First-principles data

## InMgPt [P$\bar{6}$2m]
r2SCAN results
bandwidth of hyperbolic dispersion: 0.00 eV
mean imaginary dielectric constant ε₂ due to interband transitions at wavelengths of 800 to 2500 nm: 40

## AlLa$_2$Pd$_2$ [C2/c]
r2SCAN results
bandwidth of hyperbolic dispersion: 0.00 eV
mean imaginary dielectric constant ε₂ due to interband transitions at wavelengths of 800 to 2500 nm: 45

## InMg$_6$Zn$_6$ [Immm]
r2SCAN results
bandwidth of hyperbolic dispersion: 0.00 eV
mean imaginary dielectric constant ε₂ due to interband transitions at wavelengths of 800 to 2500 nm: 76

## AlGa$_6$Mg [P4/mmm]
r2SCAN results
bandwidth of hyperbolic dispersion: 0.00 eV
mean imaginary dielectric constant ε₂ due to interband transitions at wavelengths of 800 to 2500 nm: 51

## MoPdZr$_6$ [I4/mmm]
r2SCAN results
bandwidth of hyperbolic dispersion: 0.00 eV
mean imaginary dielectric constant ε₂ due to interband transitions at wavelengths of 800 to 2500 nm: 52

## Al$_3$Sc$_4$ [P6/mmm]
r2SCAN results
bandwidth of hyperbolic dispersion: 0.00 eV
mean imaginary dielectric constant ε₂ due to interband transitions at wavelengths of 800 to 2500 nm: 29

## Ag$_{10}$CaIn$_2$ [Fmmm]
r2SCAN results
bandwidth of hyperbolic dispersion: 0.00 eV
mean imaginary dielectric constant ε₂ due to interband transitions at wavelengths of 800 to 2500 nm: 54

## Nb$_6$PdRh [I4/mmm]
r2SCAN results
bandwidth of hyperbolic dispersion: 0.00 eV
mean imaginary dielectric constant ε₂ due to interband transitions at wavelengths of 800 to 2500 nm: 64

## Mg$_7$Sc$_3$ [C2/m]
r2SCAN results
bandwidth of hyperbolic dispersion: 0.00 eV
mean imaginary dielectric constant ε₂ due to interband transitions at wavelengths of 800 to 2500 nm: 38

## Al$_3$CuRh$_2$ [Cmmm]
r2SCAN results
bandwidth of hyperbolic dispersion: 0.00 eV
mean imaginary dielectric constant ε₂ due to interband transitions at wavelengths of 800 to 2500 nm: 32

## GaNi$_9$V$_2$ [P4/mmm]
r2SCAN results
bandwidth of hyperbolic dispersion: 0.00 eV
mean imaginary dielectric constant ε₂ due to interband transitions at wavelengths of 800 to 2500 nm: 57

## BaCu$_2$GaGe [P4/nmm]
r2SCAN results
bandwidth of hyperbolic dispersion: 0.00 eV
mean imaginary dielectric constant ε₂ due to interband transitions at wavelengths of 800 to 2500 nm: 33

## In$_3$Se [Cmmm]
r²SCAN+rVV10 results
bandwidth of hyperbolic dispersion: 0.00 eV
mean imaginary dielectric constant ε₂ due to interband transitions at wavelengths of 800 to 2500 nm: 29

## LaScZn [P4/nmm]
r2SCAN results
bandwidth of hyperbolic dispersion: 0.00 eV
mean imaginary dielectric constant ε₂ due to interband transitions at wavelengths of 800 to 2500 nm: 36

## Ga$_3$RuSc$_4$ [Pmm2]
r2SCAN results
bandwidth of hyperbolic dispersion: 0.00 eV
mean imaginary dielectric constant ε₂ due to interband transitions at wavelengths of 800 to 2500 nm: 38

## BCoSr [P4/nmm]
r²SCAN+rVV10 results
bandwidth of hyperbolic dispersion: 0.00 eV
mean imaginary dielectric constant ε₂ due to interband transitions at wavelengths of 800 to 2500 nm: 21

## Ag$_3$InMg$_2$ [C2/c]
r2SCAN results
bandwidth of hyperbolic dispersion: 0.00 eV
mean imaginary dielectric constant ε₂ due to interband transitions at wavelengths of 800 to 2500 nm: 52

## LaAu2ZnGe [I-4m2]
r2SCAN results
bandwidth of hyperbolic dispersion: 0.00 eV
mean imaginary dielectric constant ε₂ due to interband transitions at wavelengths of 800 to 2500 nm: 33

## IrRh$_3$ [I4/mmm]
r2SCAN results
bandwidth of hyperbolic dispersion: 0.00 eV
mean imaginary dielectric constant ε₂ due to interband transitions at wavelengths of 800 to 2500 nm: 65

## CaLaMg$_{14}$ [P$\bar{6}$m2]
r2SCAN results
bandwidth of hyperbolic dispersion: 0.00 eV
mean imaginary dielectric constant ε₂ due to interband transitions at wavelengths of 800 to 2500 nm: 78

## Ga$_3$Ir$_2$La$_3$ [Cmcm]
r2SCAN results
bandwidth of hyperbolic dispersion: 0.00 eV
mean imaginary dielectric constant ε₂ due to interband transitions at wavelengths of 800 to 2500 nm: 40

## YIn2Al [P4/mmm]
r2SCAN results
bandwidth of hyperbolic dispersion: 0.00 eV
mean imaginary dielectric constant ε₂ due to interband transitions at wavelengths of 800 to 2500 nm: 24

## Ca4RhPd3 [P4/mmm]
r2SCAN results
bandwidth of hyperbolic dispersion: 0.00 eV
mean imaginary dielectric constant ε₂ due to interband transitions at wavelengths of 800 to 2500 nm: 36

## Ti2Zn2Ga [Cmmm]
r2SCAN results
bandwidth of hyperbolic dispersion: 0.00 eV
mean imaginary dielectric constant ε₂ due to interband transitions at wavelengths of 800 to 2500 nm: 42